{"compound": "RbKSiSeS₂", "space_group": "No. 12", "method": "r2SCAN+rVV10", "volume of the unit cell (Z = 4) [Å³]": 699.4}
{"compound": "MgSnO₂", "space_group": "No. 11", "method": "LAK", "volume of the unit cell [Å³]": 134.7, "number of atoms in the cell": 8}
{"compound": "rock-salt gallium telluride", "method": "rev-vdW-DF2", "volume of the unit cell [Å³]": 203.7, "number of atoms in the cell": 8, "volume per atom [Å³]": 25.46}
{"compound": "NaCl-type neptunium arsenide", "method": "HISS", "volume of the unit cell [Å³]": 196.2, "number of atoms in the cell": 8, "volume per atom [Å³]": 24.53}
{"compound": "magnesium polonide (MgPo)", "space_group": "No. 216", "method": "r2SCAN", "volume of the unit cell [Å³]": 295.0, "number of atoms in the cell": 8}
{"compound": "ErZnAsO", "space_group": "P4/nmm", "method": "r2SCAN+rVV10", "volume of the unit cell (Z = 2) [Å³]": 132.2}
{"compound": "Ga₂ZrO₄", "space_group": "No. 10", "method": "r2SCAN", "volume of the unit cell [Å³]": 101.0, "number of atoms in the cell": 7}
{"compound": "HfGa₂Al", "space_group": "No. 139", "method": "PET-OMat-S (machine-learned potential)", "volume of the unit cell (8 atoms) [Å³]": 138.3}
{"compound": "CdZn₂S₃", "space_group": "No. 9", "method": "PET-MAD-S 1.6 (machine-learned potential)", "volume of the unit cell (Z = 4) [Å³]": 511.6}
{"compound": "LaMgIn₅", "space_group": "No. 123", "method": "r2SCAN", "volume of the unit cell [Å³]": 188.6, "number of atoms in the cell": 7, "volume per atom [Å³]": 26.94}
{"compound": "rhombohedral tetracesium lead hexabromide", "method": "r2SCAN+D3", "volume of the unit cell (hexagonal axes, 66 atoms) [Å³]": 2806}
{"compound": "BaLaNbO5", "space_group": "P212121", "method": "r2SCAN", "volume of the unit cell [Å³]": 472.0, "number of formula units Z": 4, "volume per atom [Å³]": 14.75}